intermetallic Sr2Zn3In4Al in P-4m2 by r²SCAN => volume 24.0 Å³ per atom
amorphous Al0.77Si0.23O1.61 by r2SCAN+rVV10 (remark: a learned potential made the glass; this method failed its lab check; its conductivities tend to be low) => Allen-Feldman thermal conductivity at 300 K 1.30 W/(m K), thermal diffusivity at 300 K 0.567 mm²/s
YVGe in P4/nmm by r²SCAN => absorption of a small sphere in water (400 to 700 nm) 16 μm²/μm³, absorption of a small sphere in water (700 to 1350 nm) 5.0 μm²/μm³
KBrO3(11-20)/K2PtS2(011) stack by r2SCAN+rVV10 => work of separation 0.315 J/m², shortest distance across 2.63 Å, interface dipole -0.168 eV